Simulation summary

We ran r2SCAN meta-GGA on the Cu2TiS4(011) surface (Imma) (outermost layer half a plane of CuTi2, subsurface 3 S) and found that its displacement of surface copper atoms away from the middle of the slab is -1.27 Å and its displacement of surface titanium atoms away from the middle of the slab is -2.05 Å. We ran r2SCAN meta-GGA on the Cu2ZnSiSe2S2(100) surface (C2) (outermost layer half a plane of Cu, subsurface SeS) and found that its displacement of surface copper atoms away from the middle of the slab is -1.06 Å. We ran r2SCAN meta-GGA on the Ta10Ga6C(0001) surface (P-31m) (outermost layer half a plane of Ta, subsurface Ta3Ga3) and found that its displacement of surface tantalum atoms away from the middle of the slab is -0.04 Å. We ran r2SCAN meta-GGA on the YRh2B2C(112) surface (I4/mmm) (outermost layer B, subsurface YRh2C) and found that its displacement of surface boron atoms away from the middle of the slab is -0.38 Å. We ran r2SCAN meta-GGA on the Sr3Zn3In(001) surface (Cmcm) (outermost layer half a plane of SrZn, subsurface Sr) and found that its displacement of surface zinc atoms away from the middle of the slab is -0.32 Å and its displacement of surface strontium atoms away from the middle of the slab is -0.02 Å. We ran r2SCAN meta-GGA on the (112) surface of D022 HfAl3 (I4/mmm) (ending in HfAl3 over HfAl3) and found that its displacement of surface hafnium atoms away from the middle of the slab is -0.07 Å. When the (010) surface of Ca6Ga2O (P21/c) (ending in Ca over Ca and Ga) is calculated with r2SCAN meta-GGA, the displacement of surface calcium atoms away from the middle of the slab is -0.23 Å. When the Ba2SrO3(101) surface (Immm) (outermost layer BaO, subsurface SrO) is calculated with r2SCAN meta-GGA, the displacement of surface barium atoms away from the middle of the slab is 0.06 Å and the displacement of surface oxygen atoms away from the middle of the slab is -0.29 Å. When the Y2IrSi2(010) surface (C2/m) (outermost layer Y2IrSi2, subsurface Y2IrSi2) is calculated with r2SCAN meta-GGA, the displacement of surface yttrium atoms away from the middle of the slab is -0.01 Å, the displacement of surface iridium atoms away from the middle of the slab is -0.23 Å and the displacement of surface silicon atoms away from the middle of the slab is 0.05 Å. When the ordered Y2Mg0.5Zn0.5Ag(11-20) surface (R-3m) (outermost layer Y4MgAg2Zn, subsurface Y4MgAg2Zn) is calculated with r2SCAN meta-GGA, the displacement of surface magnesium atoms away from the middle of the slab is 0.26 Å, the displacement of surface silver atoms away from the middle of the slab is -0.30 Å and the displacement of surface zinc atoms away from the middle of the slab is -0.25 Å. When the fluorite-type PtIn2(111) surface (outermost layer In, subsurface Pt) is calculated with r2SCAN meta-GGA, the displacement of surface indium atoms away from the middle of the slab is -0.04 Å. When the Ba7Ca2Mn3Cr2O20(001) surface (C2/m) (outermost layer O, subsurface half a plane of Ba and Cr) is calculated with r2SCAN+U, the displacement of surface oxygen atoms away from the middle of the slab is -0.10 Å. We ran r2SCAN meta-GGA on the NiPt2O6(10-11) surface (P-31m) (outermost layer O, subsurface O and Pt) and found that its displacement of surface oxygen atoms away from the middle of the slab is -0.02 Å. We ran r2SCAN meta-GGA on the CsLa(SO4)2(10-1) surface (P2_1/c) (outermost layer half a plane of O, subsurface half a plane of O, half a plane of O, S, half a plane of O, CsLaO, S, O, O, O, O, O, O, S, CsLaO and 2 O) and found that its displacement of surface oxygen atoms away from the middle of the slab is -0.10 Å. When the B2 HoCd(110) surface (outermost layer HoCd, subsurface HoCd) is calculated with r2SCAN meta-GGA, the displacement of surface cadmium atoms away from the middle of the slab is -0.05 Å and the displacement of surface holmium atoms away from the middle of the slab is -0.03 Å. When the SrAg2Al5(100) surface (Immm) (outermost layer SrAg2Al5, subsurface SrAg2Al5) is calculated with r2SCAN meta-GGA, the displacement of surface strontium atoms away from the middle of the slab is 0.10 Å, the displacement of surface silver atoms away from the middle of the slab is 0.07 Å and the displacement of surface aluminum atoms away from the middle of the slab is 0.01 Å.